Simulation summary

Q: What does r²SCAN+rVV10 give for BeCu2GeSe2S2 (C2)?
A: The unit cell volume is 294.8 Å³ and the number of atoms in the cell is 16.

Q: What does r2SCAN meta-GGA give for Sr7SiN6 (Pbcn)?
A: The unit-cell volume (Z = 4) is 1025 Å³.

Task: estimate the DFT (PBE) result for Sc2GaN3 (Immm).
Answer: unit cell volume (Z = 2) 132.3 Å³ and volume per atom 11.03 Å³

Q: What does HISS give for Mg2ScWS6 (R3)?
A: The unit cell volume (hexagonal axes) is 586.2 Å³ and the number of atoms in the cell is 30.

Task: estimate the r²SCAN0 result for antifluorite potassium selenide (Fm-3m).
Answer: volume of the conventional unit cell 450.6 Å³, number of formula units Z 4 and volume per atom 37.55 Å³

Task: estimate the r2SCAN meta-GGA result for Ba3YInSb4 (Pnma).
Answer: unit cell volume 1368 Å³ and number of formula units Z 4

Q: What does r²SCAN+rVV10 give for C15H13ClO4 (P-1)?
A: The cell volume is 622.4 Å³, the number of atoms in the cell is 66 and the volume per atom is 9.430 Å³.

Q: What does r²SCAN+rVV10 give for Sr4RhBr5 (C2/m)?
A: The unit cell volume (20 atoms) is 682.0 Å³ and the volume per atom is 34.10 Å³.

Task: estimate the DFT (PBE) result for LiAgMgS2 (Pbcn).
Answer: unit cell volume (20 atoms) 437.8 Å³

Q: What does MACE-MPA-0 (machine-learned potential) give for lithium hafnate (Li2HfO3) (C2/m)?
A: The volume of the unit cell (Z = 2) is 129.9 Å³.

Q: What does r2SCAN meta-GGA give for CsPrCr2O8 (P-3m1)?
A: The unit cell volume (12 atoms) is 251.4 Å³.

Task: estimate the r²SCAN+rVV10 result for HgBeTe2 (I-42d).
Answer: unit cell volume (Z = 4) 443.0 Å³